Computed values

DFT (r2SCAN) gives InBa$_{8}$Ge$_{2}$ (C2/m) a net magnetization of 0.0 μ_B/atom.
r²SCAN+rVV10 with HSE06 band edges predicts that a V(110) contact to 1L-PdSe$_{2}$ (remark: the sheet didn't stay whole; this method failed a lab check: a barrier's change between two contacts, against spectra) has an n-SBH of 1.10 eV and a p-SBH of 1.14 eV.
DFT (r2SCAN) gives GaRh$_{2}$La$_{2}$ (Immm) an interband imaginary permittivity ε″ at 3 eV of 18 and an interband imaginary permittivity ε″ at 5 eV of 6.7.
DFT (r2SCAN) gives LuLiSe$_{2}$ (R-3m) an average Bader charge of Li of 0.91 e, an average Bader charge of Lu of 1.92 e and an average Bader charge of Se of -1.41 e.
DFT (r2SCAN) gives Ir$_{6}$YB$_{5}$ (C2/m) an yttrium 4d density of states at the Fermi energy per eV per yttrium atom of 0.35, an iridium 5d density of states at the Fermi energy per eV per iridium atom of 0.23 and a boron 2p density of states at the Fermi energy per eV per boron atom of 0.10.
r²SCAN+rVV10 predicts that BiAg$_{4}$Sr$_{2}$Sb$_{3}$ (P-4m2) has a shear elastic modulus of 19.5 GPa, a Young's modulus of elasticity of 52.7 GPa, a negative ratio of transverse to axial strain of 0.35, a density ρ of 7.47 g/cm³, a bulk modulus under hydrostatic loading of 59.6 GPa and a universal anisotropy index (5G_V/G$_{R}$ + K$_{V}$/K$_{R}$ − 6) of 0.18.
DFT (r2SCAN) predicts that Sb$_{2}$TeO$_{8}$ (P2$_{1}$/c) (no spin) has a ΔE$_{f}$ of -1.2 eV per atom.
r²SCAN+U gives CoCaBaO$_{4}$ (P2$_{1}$/m) a net magnetization of 0.0 μ_B/atom.
RPA@r²SCAN predicts that CuRu$_{2}$W (P4/mmm) (remark: doubtful: it includes the strain energy of another functional's geometry) has a ΔE$_{f}$ of 0.2 eV per atom.
r²SCAN with HSE06 band edges predicts that a Va$_{O}$ center in ScCoSm$_{2}$O$_{6}$ (P2$_{1}$/c) (site 4e at 0.33 0.03 0.24) (remark: further charges may be stable; 4f levels left out) has a (0/+) thermodynamic transition level above the valence band edge of 2.82 eV and a (0/+) thermodynamic transition level below the conduction band edge of 1.48 eV.
DFT (LDA) gives InCa$_{3}$N (Pm-3m) a V/N of 22 Å^3/atom.
r²SCAN+U predicts that MnPb$_{2}$TeO$_{6}$ (Fm-3m) has a shortest Te–O bond length of 1.93 Å, a shortest Mn–O bond length of 2.12 Å and a shortest Pb–O bond length of 2.87 Å.
DFT (r2SCAN) gives CuMgSi (P4/nmm) a copper 3d density of states at the Fermi energy per eV per copper atom of 0.12 and a silicon 3p density of states at the Fermi energy per eV per silicon atom of 0.57.
r²SCAN+rVV10 predicts that Tl$_{4}$GeS$_{4}$ (Cc) has a S 3p electron count per atom (filled states) of 4.6 and an occupied S 3p band centre relative to the VBM of -2.13 eV.
r²SCAN+rVV10 gives a Rh$_{3}$ZrB(100) slab (Pm-3m) an electron work function of 3.7 eV.
r²SCAN with HSE06 band edges predicts that a Va$_{Si}$ center in BaSi$_{6}$N$_{8}$ (Imm2) (site 4d at 0 0.37 0.48, in the growth that favours it most) has a ΔE$_{f}$(q = +4) with the Fermi energy at the VBM of 5.63 eV, a ΔE$_{f}$(q = +3) with the Fermi energy at the VBM of 6.17 eV, a ΔE$_{f}$(q = +2) with the Fermi energy at the VBM of 6.53 eV, a ΔE$_{f}$(q = +1) with the Fermi energy at the VBM of 7.35 eV, a ΔE$_{f}$(q = -1) with the Fermi energy at the VBM of 9.12 eV and a ΔE$_{f}$(q = -2) with the Fermi energy at the VBM of 11.04 eV.
DFT (r2SCAN) gives the (110) surface of Gd4MgRh (F-43m) (ending in Mg over Rh, 5 Gd and Gd6Mg2Rh2) a specific surface energy of 1.1 J/m^2.
DFT (r2SCAN) gives ZnCu$_{2}$Pt (P4/mmm) an average Bader charge of Pt of -0.81 e, an average Bader charge of Cu of 0.15 e and an average Bader charge of Zn of 0.50 e.
DFT (r2SCAN) gives Cd2SnSiP4 (I-4) (at 300 K) a cubic-to-harmonic force ratio in percent at classical thermal displacements of 17, a percent of heat-carrying phonon scattering due to four-phonon processes of 11 and an off-diagonal contribution to lattice thermal conductivity in percent of 0.00.
DFT (r2SCAN) gives LuB2C (Pbam) a width of the energy range where the principal components of Re ε differ in sign of 0.00 eV and an avg. Im ε$_{inter}$ for λ from 800 to 2500 nm of 17.
DFT (r2SCAN) gives VAl$_{2}$KO$_{6}$ (C2/c) a V/N of 14 Å^3/atom.
DFT (r2SCAN) gives a dilute Mg$_{Ta}$ center in rock salt TaC (Fm-3m) a ΔH$_{sol}$ at saturation of -0.29 eV and a ΔV of -0.2 Å³ per solute atom.
HSE06+SOC predicts that electrons in CdSiSb2 (I-42d) has a highest power factor normalised by the relaxation time at 300 K with a Seebeck coefficient of magnitude no less than 100 microvolts per K of 13 ×10¹⁰ W/(m K² s) and a highest power factor normalised by the relaxation time at 600 K with a Seebeck coefficient of magnitude no less than 100 microvolts per K of 44 ×10¹⁰ W/(m K² s).
hybrid DFT (HSE06) gives ramsdellite TiO2 (Pnma) a softest optical mode frequency at q = 0 (negative if unstable) of 47.93 cm⁻¹.
hybrid DFT (HSE06) gives a FeNb$_{8}$(001) slab (Fmmm) (13.6 Å film) an electron work function of 4.7 eV.
r²SCAN+rVV10 with HSE06 band edges gives an Ag(100) [Fm-3m]/FeF$_{2}$(001) [P4$_{2}$/mnm] stack (remark: this method failed a lab check: a barrier's change between two metals on one substrate) an n-SBH of 1.98 eV and a p-SBH of 1.73 eV.
r²SCAN+rVV10 gives O$_{2}$Zn$_{2}$F$_{6}$ (P2/c) a Bader volume averaged over Zn sites of 8.0 Å^3, a Bader volume averaged over O sites of 13.3 Å^3 and a Bader volume averaged over F sites of 15.0 Å^3.
DFT (r2SCAN) gives O3-TiNaS$_{2}$ a Na-site V$_{zz}$ of -0.45 ×10²¹ V/m², an EFG asymmetry parameter η at the Na site of 0.00, a magnitude of the Na quadrupole coupling constant of 1.13 MHz, a highest ν$_{NQR}$(Na) of 0.564 MHz, a Ti-site V$_{zz}$ of -0.88 ×10²¹ V/m² and an EFG asymmetry parameter η at the Ti site of 0.00.
r²SCAN+rVV10 predicts that YPd$_{3}$(110) [Pm-3m] grown on Hf$_{3}$AlN(001) [Cmcm] has a W$_{sep}$ of 4.24 J/m^2, a closest atomic contact across the interface of 2.43 Å and a contact potential difference of 0.513 eV.
DFT (r2SCAN) gives PdScY (Pnma) a V/N of 23 Å^3/atom.
HSE06+SOC gives free holes in zinc blende ZnSe a 300 K Seebeck coefficient when doped to 1e+18 carriers per cubic centimeter of 495 μV K⁻¹, a 300 K Seebeck coefficient when doped to 1e+19 carriers per cubic centimeter of 300 μV K⁻¹, a 300 K Seebeck coefficient when doped to 1e+20 carriers per cubic centimeter of 128 μV K⁻¹ and a 300 K Seebeck coefficient when doped to 1e+21 carriers per cubic centimeter of 43 μV K⁻¹.
DFT (r2SCAN) gives Zn$_{6}$PtNi (Fmmm) a product of resistivity and electron mean free path along the least favourable axis of 11.7 ×10⁻¹⁶ Ω m².